Computed values

Calculations on CaGaSbS (R3m) with HSE yield a unit-cell volume (hexagonal axes) of 368.4 Å³, a number of formula units Z of 3 and a volume per atom of 30.70 Å³. Calculations on Ca2Zr2S5 (P-3m1) with GGA-PBE yield a volume of the conventional unit cell of 205.2 Å³ and a number of atoms in the cell of 9. Calculations on RhP3O9 (Cc) with r²SCAN yield a volume of the unit cell of 633.9 Å³ and a number of formula units Z of 4. Calculations on La2AgCu (P4/mmm) with PET-OMat-S (machine-learned potential) yield a cell volume V of 104.9 Å³ and a number of formula units Z of 1. With GGA-PBEsol, we obtain for K2HgCl4 (C2/m) a cell volume (Z = 2) of 399.3 Å³. With r²SCAN, we obtain for Cd3ZnS4 (P-43m) a cell volume of 190.5 Å³ and a number of formula units Z of 1. With HISS, we obtain for HgAl4As4S (R3m) a unit cell volume (hexagonal axes, Z = 3) of 692.2 Å³ and a volume per atom of 23.07 Å³. With HSE, we obtain for SrZrO3 (SZO) (Imma) a volume of the unit cell (Z = 4) of 277.4 Å³. With PET-OMAD-S (machine-learned potential), we obtain for Zr6CN (P312) a unit-cell volume (Z = 1) of 142.9 Å³. With r²SCAN, we obtain for Bi2O3 (bismuth(III) oxide) (I-43m) a conventional cell volume (Z = 16) of 1390 Å³ and a volume per atom of 17.38 Å³. Calculations on Cd2In3GaS8 (C2) with PET-MAD-S 1.6 (machine-learned potential) yield a cell volume V (28 atoms) of 707.5 Å³. Calculations on CuZn7 (P-6m2) with r2SCAN+rVV10 yield a cell volume V (8 atoms) of 106.9 Å³ and a volume per atom of 13.36 Å³. With GGA-PBEsol, we obtain for NbRu2Al (Pm-3m) a unit-cell volume (16 atoms) of 229.9 Å³. Calculations on CdAl2SeS3 (R-3m) with GGA-PBE yield a cell volume V (hexagonal axes, Z = 6) of 870.2 Å³. Calculations on NbO2 (niobium dioxide) (P2_1/c) with r²SCAN yield a volume of the conventional unit cell (Z = 4) of 140.6 Å³. With r2SCANh, we obtain for ZnBe(CN2)2 (I-42d) a cell volume of 354.9 Å³ and a number of atoms in the cell of 32.